First-principles data

iron vanadium molybdenum oxide (Fe<sub>2</sub>V<sub>2</sub>MoO<sub>11</sub>) (space group P3, #143); r2SCAN+U; magnetic moment 0.00 μB/formula unit